First-principles data

La3GaSi (#11); r2SCAN; N_5d(EF) of La in states/(eV·La atom) 0.66; N_4f(EF) of La in states/(eV·La atom) 0.061; N_4s(EF) of Ga in states/(eV·Ga atom) 0.012; N_4p(EF) of Ga in states/(eV·Ga atom) 0.21; N_3p(EF) of Si in states/(eV·Si atom) 0.090
VMnGa (#107), -0.75% uniaxial deformation along [001]; r2SCAN (remark: without LO-TO splitting); top zone-centre optical mode 357 cm-1
PbHfCl6 (P-31c); r2SCAN+rVV10 shifted to the HSE06 gap; long-wavelength index of refraction 1.90; ε_inf 3.61; n at 589 nm 1.95; long-wavelength Δn 0.083; optical anisotropy Δn (589 nm) 0.098; Abbe no. 24
BaNb2V2O11 (#166); HSE06; theoretical Eg 3.58 eV
NaLi2RuH5 (#71); r2SCAN; hull distance 32 meV per atom; cohesive energy of the solid 2.86 eV per atom; density 2.91 g/cm³
SrIn2N2 (#194); r2SCAN; αe 0.312; electron polaron binding energy 19 meV; electron effective mass including polaronic renormalisation 0.12 m₀; hole Fröhlich coupling constant 0.735; Eb (hole polaron) 46 meV; mean energy of the longitudinal polar phonons 61 meV
ErAs (100) on top of ZrOS (100); r2SCAN+rVV10; d_min (film–substrate) 2.20 Å; interface dipole barrier -0.800 eV
Hf2GeAs (#123); r2SCAN; rigidity modulus 74.9 GPa; E 188 GPa; Poisson's ratio 0.26; density 10.6 g/cm³; bulk modulus (K) 129 GPa; universal elastic anisotropy index 1.4